DFT results

When Ni5CoBr12 in C2/m is calculated with r2SCAN+U+rVV10, the electron mass within layers is 3.3 m_e, the electron density of states mass is 12 m_e, the effective density of conduction states at 300 K is 1.1e+21 per cm³, the distance to the next conduction band of its spin is 0.00 eV, the distance to the conduction bottom of the other spin is 0.02 eV and the hole mass is 2.3 m_e.

When Cu3Zn3(AsO4)4 in P21/c is calculated with r2SCAN+U, the other spins edge below the valence band top is 0.09 eV and the other spins edge above the conduction band bottom is 0.07 eV.

We ran r2SCAN+rVV10 on hexagonal MoSe2Te4W2 in P-6m2 and found that its field gradient Vzz (W) is -16.3 ×10²¹ V/m², its field gradient's asymmetry (W) is 0.00, its field gradient Vzz (Mo) is -9.01 ×10²¹ V/m², its field gradient's asymmetry (Mo) is 0.00, its quadrupole coupling size (Mo) is 4.79 MHz and its highest NQR line (Mo) is 1.44 MHz.

When Cu2MgSiSe2S2 in C2 is calculated with r2SCAN shifted to the HSE06 gap, the refractive index at 589 nm (at 17° from c) is 2.61, the refractive index at 589 nm (along b) is 2.61 and the refractive index at 589 nm (at 44° from a) is 2.72.

When monoclinic F5HgSr in C2/c is calculated with r2SCAN, the sizes of spin moments (with spin-orbit coupling, Hg) is 0.33 μB and the sizes of spin moments (with spin-orbit coupling, F) is 0.12 μB.

When the (011) surface of TiIr2 in Immm is calculated with r2SCAN, the work function is 2.72 eV.

When I4/mmm ZrH2(101) on I-42d CuPN2(100) is calculated with r2SCAN+rVV10 with HSE06 band edges (remark: this method failed a lab check: a barrier's change between two metals on one substrate), the electron barrier is 2.06 eV and the hole barrier is 1.22 eV.

We ran r2SCAN+rVV10 on NaAm5Se8 in I-4 and found that its electrons per atom (filled shells, Am 6d) is 2.0, its electrons per atom (filled shells, Am 5f) is 6.5, its band centre from the Fermi level (filled shells, Am 5f) is -0.73 eV, its electrons per atom (filled shells, Se 4p) is 4.4 and its band centre from the Fermi level (filled shells, Se 4p) is -2.53 eV.

When CoPt6Al in P4/mmm is calculated with r2SCAN, the lattice constant a is 3.878 Å, the lattice constant c is 7.788 Å, the density is 17.82 g/cm³ and the mean distance to the nearest neighbour is 2.742 Å.

When Fm-3m Ac(100) on Fm-3m BaO(100) is calculated with r2SCAN+rVV10 with HSE06 band edges (remark: this method failed a lab check: a barrier's change between two metals on one substrate), the electron barrier is 0.0545 eV and the hole barrier is 3.17 eV.

When tetragonal potassium tetrachloroplatinate(II) in P4/mmm (absolute temperature 300 K) is calculated with r2SCAN+rVV10, the lattice thermal conductivity (a) is 1.0 W/(m K), the lattice thermal conductivity (b) is 1.0 W/(m K) and the lattice thermal conductivity (c) is 0.83 W/(m K).

We ran HSE06 on monoclinic La4Mg4N4OS3 in Cm and found that its theoretical band gap is 1.14 eV.

We ran r2SCAN+U on the (001) surface plane of monoclinic CoMgO12P4 in C2/c (terminated by 2 O, with O beneath, from the bulk band edges) and found that its surface electron affinity is 4.90 eV.

When orthorhombic H6Rb2Zr in Ama2 is calculated with r2SCAN, the quadrupole coupling size (Zr) is 23.1 MHz and the highest NQR line (Zr) is 6.15 MHz.

When the (130) surface of Ti2ZnN in Cmcm is calculated with r2SCAN+rVV10, the surface energy is 2.31 J/m².

We ran r2SCAN+rVV10 on orthorhombic AuBi2Sr in Cmcm and found that its absorption of a small sphere in water (400 to 700 nm) is 15 μm²/μm³ and its absorption of a small sphere in water (700 to 1350 nm) is 5.2 μm²/μm³.